With r²SCAN, we obtain for L10 AuFe a magnetic polarization (J = μ_0M) from r2SCAN of 1.21 T.